Calculated properties

* NaHSeO4 (sodium hydrogen selenate) [P21/c, monoclinic]: DFT (PBE) unit cell volume (Z = 4) 388.8 Å³
* POBr2F (phosphoryl dibromide fluoride) [Pnma, orthorhombic]: HSE06+D3 unit cell volume 510.8 Å³, number of formula units Z 4
* LaSc3S4 [Pm-3m, cubic]: DFT (PBEsol) unit cell volume 155.4 Å³, number of atoms in the cell 8
* PbSnCl4 [Pmn21]: DFT (PBE) unit cell volume (Z = 2) 345.1 Å³
* Ti3Rh3Pt3Cu2Pd [P-1]: PET-OMat-S (machine-learned potential) unit cell volume (12 atoms) 172.6 Å³
* C2H6Cl5SeTa [Cmc21, orthorhombic]: SevenNet-0+D3(BJ) (machine-learned potential) unit cell volume 1036 Å³, number of atoms in the cell 60
* C9H5BrO2 [P21]: r2SCAN+rVV10 unit cell volume 364.8 Å³, number of formula units Z 2
* MnB4 (manganese tetraboride) [Immm, orthorhombic]: PET-OMat-S (machine-learned potential) unit cell volume (10 atoms) 72.86 Å³
* C15 Laves phase CeRh2: DFT (PBE) unit cell volume 433.2 Å³, number of atoms in the cell 24
* PtAgBi2 [P-3m1, trigonal]: r2SCAN+rVV10 unit cell volume (4 atoms) 96.44 Å³, volume per atom 24.11 Å³
* Rh3Ge [Pm-3m, cubic]: DFT-LDA unit cell volume (Z = 1) 53.70 Å³
* LaAgBiF [P4/nmm]: DFT (r2SCAN) unit cell volume (Z = 2) 178.5 Å³